Crystal & Space group & Functional & Remark & Result \\
\hline
Heusler LiPd2Ge & - & DFT (PBEsol) & - & unit cell volume 214.7 Å³; number of atoms in the cell 16 \\
ScGaO3 & R32 & MACE-MPA-0 (machine-learned potential) & - & unit cell volume (hexagonal axes, Z = 12) 659.3 Å³ \\
Hf3TiS8 & I-42m & DFT (PBEsol) & - & unit cell volume 470.3 Å³; number of formula units Z 2 \\
Pd6AuBi & Fm-3m & r2SCAN+rVV10 & - & unit cell volume 513.6 Å³; number of atoms in the cell 32 \\
V6Sn2C & P-3m1 & DFT (PBEsol) & - & unit cell volume 124.4 Å³; number of formula units Z 1 \\
CaNi4Ge2 & P4_2/mnm & DFT (r2SCAN) & - & unit cell volume (Z = 2) 195.3 Å³ \\
BaPt6B4 & P-3m1 & DFT (r2SCAN) & - & unit cell volume 176.2 Å³; number of atoms in the cell 11 \\
SiC & Cmmm & r2SCAN+D3(BJ) & - & unit cell volume (Z = 4) 114.6 Å³; volume per atom 14.33 Å³ \\
Fe6CoPd5 & Immm & DFT (r2SCAN) & - & unit cell volume 320.6 Å³; number of atoms in the cell 24; volume per atom 13.36 Å³ \\
zircon lutetium orthovanadate & - & DFT (r2SCAN) & - & unit cell volume (Z = 4) 305.9 Å³ \\
PbVCrO4 & Pnma & PBE+U & - & unit cell volume 335.2 Å³; number of formula units Z 4 \\
Mn3Cl5F & P-1 & r2SCAN+U+rVV10 & - & unit cell volume 366.8 Å³; number of formula units Z 2; volume per atom 20.38 Å³ \\
β-cristobalite-type germanium dioxide & I-42d & PBE+D3(BJ) & - & unit cell volume (Z = 4) 191.7 Å³; volume per atom 15.97 Å³ \\
Eu2GeS4 & P2_1/m & r2SCAN+rVV10 & - & unit cell volume (14 atoms) 341.2 Å³ \\
CoFe2Ni5 & Cmmm & PET-OMat-S (machine-learned potential) & - & unit cell volume 176.0 Å³; number of atoms in the cell 16 \\
Ra3Pd2PtCd3 & P-62m & DFT (PBE) & - & unit cell volume 262.9 Å³; number of atoms in the cell 9 \\
Ca3RhCu & Pmmn & PET-OMat-S (machine-learned potential) & - & unit cell volume 254.8 Å³; number of formula units Z 2 \\
Si3C & R3m & PET-OMAD-S (machine-learned potential) & - & unit cell volume (hexagonal axes) 174.4 Å³; number of atoms in the cell 12 \\
La2Ac2AlN3 & I4mm & DFT (r2SCAN) & - & unit cell volume 353.1 Å³; number of atoms in the cell 16 \\
Na2BaSi4 & Ima2 & DFT (r2SCAN) & - & unit cell volume 1473 Å³; number of formula units Z 8 \\
CaZnW2O8 & I-4 & DFT (PBEsol) & - & unit cell volume (24 atoms) 282.5 Å³ \\
MgTiNi & P4/nmm & DFT (r2SCAN) & - & unit cell volume 94.02 Å³; number of formula units Z 2 \\
Pu2Au2In & P4/mbm & DFT (PBEsol) & not the ground state & unit cell volume 235.1 Å³; number of formula units Z 2; volume per atom 23.51 Å³ \\
ZnGeTe2 & P3m1 & r2SCAN+rVV10 & - & unit cell volume (4 atoms) 112.4 Å³; volume per atom 28.11 Å³ \\